## CsTlPbBi2 intermetallic (I-4m2, #119)
r2SCAN+rVV10 results
V/N: 39.1 Å³/atom

## LaMgPd4Zn2 intermetallic (R-3m, #166)
r2SCAN meta-GGA results
V/N: 17.6 Å³/atom

## Pt2CrS6 (C2/m)
r2SCAN+rVV10 results
V/N: 18.9 Å³/atom

## Nb2TiMo intermetallic (P4/mmm, #123), -0.5% strain applied along the [001] axis
GGA-PBEsol results
V/N: 16.5 Å³/atom